Formula, Symmetry, System, Method, Remark, Static relative permittivity, lab value
half-Heusler RuTeZr, -, -, LDA, doubtful, 26.7, -
FeOSe, "P2₁/c, No. 14", -, r2SCAN+U and HSE06, -, 13.9, -
iron orthoniobate (FeNbO₄), "C2/m, No. 12", -, r2SCAN+U and HSE06, -, 19.1, -
Sr2YInS5, Cmc21, -, r2SCAN, -, 23.8, -
O₃PdSr, "P6₃mc, No. 186", -, r2SCAN, -, 14.7, -
Ag₂BiO₃, "Pnn2, No. 34", -, r2SCAN, -, 21.2, -
CoO₆Sr₂Te, "P-1, No. 2", -, r2SCAN+U and HSE06, -, 15.2, -
O₃PbRb₂, "Cmc2₁, No. 36", -, r2SCAN, -, 9.5, -
cesium strontium iodide (CsSrI₃), "Cmcm, No. 63", -, r2SCAN, -, 6.1, -
CsKMg₄P₄Rb₂, "I4mm, No. 107", +2% equibiaxial strain in (100), PBEsol, -, 11.9, -
BeCu₂GeS₄, "I-42m, No. 121", -, r2SCAN, -, 10.0, -
SmTiO3, Pnma, -, r2SCAN+U and HSE06, -, 18.8, -
La₃MnO₆, "Cmc2₁, No. 36", -, r2SCAN+U and HSE06, -, 23.1, -
wurtzite beryllia, "P6₃mc, No. 186", -, SG4, -, 7.1, static permittivity 6.7 (ceramic)
antimony sulfobromide (SbSBr), "Pnma, No. 62", -, r2SCAN and r2SCAN+rVV10, -, 99.1, -
Sr2BiCrO6, C2/m, -, r2SCAN+U and HSE06, -, 17.9, -